Computed values

orthorhombic AuI (#67); r2SCAN+D3(BJ); volume of the conventional unit cell: 260.7 Å³; number of atoms in the cell: 8
cubic Ca$_{6}$ZrS$_{8}$ (#225); r2SCAN meta-GGA; volume of the conventional unit cell: 1444 Å³; number of atoms in the cell: 60
monoclinic LuYTe$_{3}$ (#5); r2SCAN+rVV10; volume of the conventional unit cell: 672.4 Å³; number of atoms in the cell: 20; volume per atom: 33.62 Å³
HBO2 (Pna21); r2SCAN+rVV10; volume of the conventional unit cell: 106.7 Å³; number of formula units Z: 4